Computed values

At the PET-MAD-S 1.6+D3(BJ) (machine-learned potential) level, Br₄LiY (C2/m) shows a lowest optical phonon frequency at Γ (imaginary shown as negative) of 58.56 cm-1. At the DFT (r2SCAN) level, SrCuAl (P4/nmm) shows a real part of the dielectric function at 633 nm of -13 and an imaginary dielectric function ε2(633 nm) of 14. At the hybrid DFT (HSE06) level, Ca₆Se₃Te₂ (C2/m) shows a theoretical band-gap energy of 0.90 eV. According to LC-ωPBE, AsZn (Pbca) (geometry: r2SCAN) has a theoretical direct band gap of 5.51 eV. At the DFT (r2SCAN) level, Hf₂O₆Ti (Pbcn) shows a low-frequency dielectric constant of 29.8. At the r2SCAN with HSE06 band edges level, Ca4GeP4 (P42/nmc) shows a p-type pinning energy E_pin(p) − E_VBM of -0.04 eV and a depth of the n-type pinning level below EC of -0.53 eV. At the DFT (r2SCAN) level, CuF₅Ga (Immm) shows a theoretical band-gap energy of 1.47 eV. According to hybrid DFT (HSE06), NbO₅V (Pnma) has a mean atomic volume of 16.3 Å3/atom. According to DFT (PBEsol), NbS (P-6m2) (face: (0 0 1)) (remark: with most of the surface rearranged) has an A({001})/A_total from the Wulff construction of 11.6 %. According to r2SCAN+rVV10, SbBr11 (P-1) has an antimony electric field gradient (Vzz) of 10.9 ×10²¹ V/m², a Sb-site field-gradient asymmetry parameter of 0.19, a magnitude of e²qQ/h at the Sb site of 144 MHz and a Sb NQR frequency ν_NQR (highest line) of 42.8 MHz. According to DFT (r2SCAN), the 151Eu Mössbauer spectrum of Ag₄EuIn₈ (I4/mmm) has a Eu isomer shift relative to EuF₃ of -11.9 mm/s. At the hybrid DFT (HSE06) level, a random solid solution of ZnₓMg₁₋ₓGeO₃ (x = 0.25) (R3̄) shows a theoretical band-gap energy of 5.38 eV. At the r2SCAN+rVV10 level, In₄LiMnSe₈ (R3m) shows a Mn 3d projected DOS at the Fermi level (states/eV per Mn atom) of 0.65, an In 5s projected DOS at the Fermi level (states/eV per In atom) of 0.005, an In 5p projected DOS at the Fermi level (states/eV per In atom) of 0.013 and a Se 4p projected DOS at the Fermi level (states/eV per Se atom) of 0.27. According to r2SCAN + SOC, Cu₂GeHgSSe₃ (Cm) (remark: The undoped crystal's own electrons and holes change the coefficient by 10 μV/K or more up to 10¹⁹ per cm³ at 300 K, up to 10²⁰ at 600 K and up to 10²⁰ at 900 K, and the second set's often at heavier doping and lower temperature too. Those values, of which some even have their sign reversed, hang on the gap, and on giving electrons and holes the same relaxation time. r2SCAN usually makes a gap too narrow. HSE06 gives these bands a gap of 0.58 eV) has a thermoelectric power of the undoped crystal along its lowest-resistivity direction at 300 K of -51 uV/K, a thermoelectric power of the undoped crystal along its lowest-resistivity direction at 600 K of -40 uV/K, a thermoelectric power of the undoped crystal along its lowest-resistivity direction at 900 K of -48 uV/K, a thermoelectric power of the undoped crystal along its second-best conducting axis at 300 K of -93 uV/K, a thermoelectric power of the undoped crystal along its second-best conducting axis at 600 K of -73 uV/K and a thermoelectric power of the undoped crystal along its second-best conducting axis at 900 K of -85 uV/K. According to PBEsol+D3(BJ), Al₂AsGa₂N₃ (P1) has an electronic density of states near the Fermi level (within about 0.4 eV) of 0.053 states/eV per atom. At the r2SCAN+rVV10 level, NPSr₃ (Pm3̄m) shows a formation enthalpy of -1.02 eV/atom.